According to r²SCAN+rVV10, xilingolite (Pb₃Bi₂S₆) has a phonon cut-off frequency ν_max of 291 1/cm, an average phonon frequency ⟨ω⟩ of 131 1/cm, a first-moment Debye temperature of 252 K, a largest gap in the phonon spectrum of 0 1/cm, a ZPE of 24.4 meV atom⁻¹ and an isochoric specific heat capacity (298 K) of 0.213 J g⁻¹ K⁻¹.
According to DFT-r2SCAN, GdPtSb (space group F-43m) (remark: may be too low, without LO-TO splitting) has a phonon cut-off frequency ν_max of 171 1/cm.